Simulation summary

DFT (PBEsol) run on GaAl₃Au₂V₂ (space group Fmmm) finished: conventional cell volume = 471.2 Å³, number of formula units Z = 4
rVV10 run on Pt₂Zr₂Se₇Te (space group P3m1) finished: volume of the unit cell (12 atoms) = 296.5 Å³, volume per atom = 24.71 Å³
DFT (PBE) run on SiGe (space group P3m1) finished: volume of the conventional unit cell = 176.5 Å³, number of atoms in the cell = 8
DFT-LDA run on Ru₉Re (space group P-6m2) finished: cell volume (Z = 1) = 131.3 Å³
r²SCAN+rVV10 run on SnAgYTe₃ (space group P2₁/m) finished: unit cell volume (Z = 2) = 359.8 Å³
r2SCAN meta-GGA run on Ra₂NaIO₆ (space group P6₃/mmc) finished: volume of the conventional unit cell (20 atoms) = 381.8 Å³
DFT (PBEsol) run on Cu6Sb (space group P4/mmm) finished: cell volume V (7 atoms) = 95.83 Å³
PET-MAD-S 1.6 (machine-learned potential) run on alumina (space group C2/m) finished: cell volume (Z = 6) = 272.7 Å³
r2SCAN meta-GGA run on BePtMg₂ (space group P6₃/mmc) finished: unit-cell volume = 129.2 Å³, number of formula units Z = 2, volume per atom = 16.15 Å³
DFT (PBEsol) run on AlCu₂Co (space group R3m) finished: unit cell volume (hexagonal axes, Z = 3) = 141.5 Å³
r2SCAN meta-GGA run on Ga6Si5 (space group R-3c) finished: unit cell volume (hexagonal axes, 66 atoms) = 1246 Å³
r2SCAN meta-GGA run on NbTi₃LaN₅ (space group Pmmn) finished: unit cell volume = 227.6 Å³, number of formula units Z = 2
r2SCAN meta-GGA run on GaNbHfC (space group Pm) finished: unit-cell volume = 121.5 Å³, number of formula units Z = 2
EAM (force field) run on Al₉AgCu₅ (space group C2) finished: volume of the conventional unit cell (Z = 2) = 457.4 Å³
PET-MAD-S 1.6+D3(BJ) (machine-learned potential) run on TiSiO4 (space group C2/m) finished: volume of the conventional unit cell = 235.3 Å³, number of formula units Z = 4
r2SCAN meta-GGA run on TiBe₂N₂ (space group P-3m1) finished: unit-cell volume (5 atoms) = 38.05 Å³, volume per atom = 7.610 Å³